Simulation summary

With r2SCAN meta-GGA, we obtain for SrAl2P2O8F2 (P212121) a valence-band separation E_v1 − E_v2 of 0.00 eV.

Calculations on C16H15ClN2O (P-1) with r2SCAN+rVV10 yield a valence-band separation E_v1 − E_v2 of 0.26 eV.

Calculations on PtBaLi2Cl8 (P-1) with r2SCAN+rVV10 yield a valence-band separation E_v1 − E_v2 of 0.12 eV.

With r2SCAN+rVV10, we obtain for PrSCl (P21/c) a valence-band separation E_v1 − E_v2 of 0.00 eV.

Calculations on Pa2AgLiS6 (R3) with r2SCAN meta-GGA yield a valence-band separation E_v1 − E_v2 of 0.02 eV.

Calculations on Bi2Pb3Po2S4 (R-3m) with r2SCAN+rVV10 yield a valence-band separation E_v1 − E_v2 of 0.39 eV.

Calculations on K4PoSe (P4/mmm) with r2SCAN+rVV10 yield a valence-band separation E_v1 − E_v2 of 0.00 eV.

Calculations on BiAc2K3Se6 (C2/m) with r2SCAN+rVV10 yield a valence-band separation E_v1 − E_v2 of 0.01 eV.

Calculations on AlYS3 (Pnma) with r2SCAN meta-GGA yield a valence-band separation E_v1 − E_v2 of 0.05 eV.

Calculations on LiSbTe3O12 (P2) with r2SCAN meta-GGA yield a valence-band separation E_v1 − E_v2 of 0.13 eV.

With r2SCAN+rVV10, we obtain for ordered Ba0.25Sr0.5Ca0.25Cl2 (Pmmm) a valence-band separation E_v1 − E_v2 of 0.00 eV.

With r2SCAN+rVV10, we obtain for Rb2TlInSe4 (I-4) a valence-band separation E_v1 − E_v2 of 0.73 eV.